Formula, Space group, Theory, Remark, Result
SrMnAs2, No. 62, r2SCAN, -, net moment per formula unit 0.00 μB
Au6AlSi, No. 225, r2SCAN, -, total magnetic moment 0.00 μB/formula unit
NaInSnTeSe6, No. 5, r²SCAN+rVV10, -, total magnetic moment 0.00 μB/formula unit
KIn4As3, No. 164, r²SCAN+rVV10, -, total magnetic moment 0.00 μB per formula unit
C14 Laves phase NbFe2, -, r²SCAN+rVV10, -, total spin moment per formula unit 4.40 μB
Ca3Al3SbSi2O14, No. 150, r2SCAN, -, magnetic moment per formula unit 0.00 μB
La2Ni4CoSi3, No. 115, PBEsol, another spin order may be lower, net magnetic moment 2.10 μB/formula unit
GaAlGeSiAs2, No. 156, r2SCAN, -, net magnetic moment 0.00 μB per formula unit
SnReO5, Amm2, PBEsol, -, magnetic moment per formula unit 0.49 μB
Li2Cu2O3, No. 15, r2SCAN, -, net magnetic moment 0.00 μB per formula unit
Ni6Al2O9, No. 162, r²SCAN+U, -, net magnetic moment 0.00 μB/formula unit
TaTe4, No. 124, r²SCAN+rVV10, -, net magnetic moment 0.00 μB/formula unit
Ba2CaRuSb3, No. 64, r2SCAN, -, total spin moment per formula unit 0.00 μB
Ca4Cd3Pb, No. 139, r2SCAN, -, total magnetic moment per formula unit 0.00 μB
α-Sr2CrO4, -, PBEsol+SOC, other calculations of this phase find no net moment, total magnetic moment per formula unit 1.96 μB
Fe2C, No. 58, r2SCAN, the magnetic order is undecided, magnetic moment 3.8 μB per formula unit
Li2Ta3Os2Al, No. 224, PBE, -, net moment per formula unit 0.00 μB
La3AgSnS7, No. 173, r²SCAN+rVV10, -, net magnetic moment 0.00 μB per formula unit
KBeF3, No. 57, r²SCAN+rVV10, -, total magnetic moment per formula unit 0.00 μB
CaRuO3, Pnma, PBE, -, magnetic moment per formula unit 1.66 μB
FeTi(BO3)2, No. 163, r²SCAN+U, -, total magnetic moment per formula unit 0.00 μB
GdTaO4, P2/c, r2SCAN, -, total magnetic moment per formula unit 0.00 μB
CaIrO4, No. 4, r2SCAN, -, net magnetic moment 0.00 μB/formula unit
Mn2AuN, No. 166, PBEsol+SOC, another spin order may be lower, net magnetic moment 4.50 μB per formula unit